[DFT (r2SCAN)] Ba2YLuO5 (P1): electron band mass = 0.55 m_e
[EV93] Hg2Zn3Te5 (Cm): electron band mass = 0.07 m_e
[mBEEF] LaSeO3F (P-1) (remark: doubtful): electron band mass = 3.15 m_e
[DFT (r2SCAN)] α-ScO(OH) (Pnma): electron band mass = 2.50 m_e
[r2SCAN+rVV10] Rb4PdP2Se8 (P-1): electron band mass = 1.60 m_e
[r2SCAN+rVV10] SrBiO2Cl (Cmcm): electron band mass = 0.70 m_e
[r2SCAN+D3(BJ)] C10H4Br4N2 (Cc), 6 GPa: electron band mass = 2.06 m_e
[rVV10] PdSiS3 (C2/m): electron band mass = 0.49 m_e
[DFT (r2SCAN)] gadolinium molybdenum oxide (Gd2MoO6) (I-42m): electron band mass = 2.78 m_e
[TASK] C4H4Cl2 (P-1), at 1.5 GPa: electron band mass = 1.17 m_e
[BEEF-vdW] BiSbSSe2 (Pm): electron band mass = 0.19 m_e
[r2SCAN+rVV10] Rb3Ca2I2Cl5 (I4/mmm): electron band mass = 0.39 m_e
[DFT (r2SCAN)] PtSeO4 (Cmcm), 7.5 GPa: electron band mass = 0.53 m_e
[DFT (r2SCAN)] Eu(OH)Br (C2/m): electron band mass = 0.38 m_e
[PBEsol+U] Ag3VSSe3 (R3m) (remark: doubtful): electron band mass = 2.71 m_e
[DFT (PBEsol)] Ir4As4Te3Se (R3) (remark: doubtful): electron band mass = 0.69 m_e